Ca3Se2S in #164, T = 300 K by r2SCAN+rVV10 → cubic anharmonic force as a percentage of the harmonic force at classical thermal displacements 18, Γ_4ph as a percentage of Γ_total for heat-carrying phonons 9, coherences' conductivity κ_C as a percentage of total lattice thermal conductivity 1
Rb2NbSe3 in #2 by r2SCAN + spin-orbit coupling → SOC-induced valence-band spin splitting 0.00 meV, valence-band spin-splitting strength α_v 0.00 eV Å, conduction-band spin splitting 0.00 meV, linear spin-splitting coefficient of the conduction band 0.00 eV Å
Ti3Ga in Pmmn by HISS → N(E) within ~0.2 eV of E_F 0.466 states/eV per atom
Zr4NiCuP2 in Pm by r2SCAN → site-resolved magnetic moment (Ni) 0.13 μ_B